amorphous FeSiP (atomic ratio Fe:Si:P = 80:5:15)
functional: DFT-r2SCAN
remark: a learned potential made the glass
mass density ρm: 7.091 g/cc
mean coordination number ⟨r⟩: 12.184
mean bond distance: 2.563 Å
formation energy: -0.096 eV per atom

VLa₃O₆ [Cmc2₁]
functional: r2SCAN+U
mass per unit volume: 5.85 g/cc
energy relative to competing phases: 64 meV/atom

Hg₃Cd₃S₄Se₂ [P1], superlattice with a 2 + 2 repeat
functional: DFT-r2SCAN
mass per unit volume: 6.299 g/cc
average nearest-neighbor distance ⟨dNN⟩: 2.573 Å
lattice parameter along the a axis: 7.344 Å
unit cell dimension b: 7.347 Å
unit-cell parameter c: 14.04 Å
mean interatomic distance between mercury and its 4 nearest neighbouring atoms: 2.604 Å

Ru₂ZrHf [Fm3̄m]
functional: DFT-r2SCAN
mass per unit volume: 11.49 g/cc
energy relative to competing phases: 2 meV/atom
cohesive energy of the solid: 6.97 eV per atom
density of states at the Fermi energy: 0.19 per eV per atom

Zr3P2S2 [Cmmm]
functional: DFT-r2SCAN
mass per unit volume: 4.66 g/cc
energy relative to competing phases: 34 meV/atom
cohesive energy of the solid: 5.87 eV per atom
density of states at the Fermi energy: 0.42 per eV per atom

In₄Te₂Se₃ [C2/m]
functional: r2SCAN+rVV10
mass per unit volume: 6.50 g/cc
energy relative to competing phases: 42 meV/atom
cohesive energy of the solid: 3.16 eV per atom
density of states at the Fermi energy: 0.26 per eV per atom

Mg₄La₃Sr [I4/mmm]
functional: DFT-r2SCAN
mass per unit volume: 3.817 g/cc
average nearest-neighbor distance ⟨dNN⟩: 3.444 Å
lattice parameter along the a axis: 8.029 Å
unit-cell parameter c: 16.24 Å

Zn₅SrSe₆ [C2/m]
functional: DFT-HSE06
mass per unit volume: 5.669 g/cc
average nearest-neighbor distance ⟨dNN⟩: 2.551 Å
lattice parameter along the a axis: 6.745 Å
unit cell dimension b: 11.91 Å
unit-cell parameter c: 6.801 Å
β (conventional cell): 107.8 degrees

MnK₂F₂Cl₄ [I4/mmm]
functional: DFT-HSE06
mass per unit volume: 2.410 g/cc
average nearest-neighbor distance ⟨dNN⟩: 2.352 Å
lattice parameter along the a axis: 6.869 Å
unit-cell parameter c: 9.139 Å
mean interatomic distance between potassium and its 12 nearest neighbouring atoms: 3.382 Å

Zn₅₆Mg₇SrO₆₄ [Cm]
functional: DFT-r2SCAN
mass per unit volume: 5.38 g/cc
energy relative to competing phases: 19 meV/atom
cohesive energy of the solid: 3.96 eV per atom

ScYB₂N₄ [R3̄m]
functional: DFT-r2SCAN
mass per unit volume: 3.39 g/cc
energy relative to competing phases: 178 meV/atom
cohesive energy of the solid: 6.50 eV per atom

Mg₂SrAs₂ [P3̄m1]
functional: DFT-r2SCAN
mass per unit volume: 3.79 g/cc
energy relative to competing phases: -125 meV/atom
cohesive energy of the solid: 3.35 eV per atom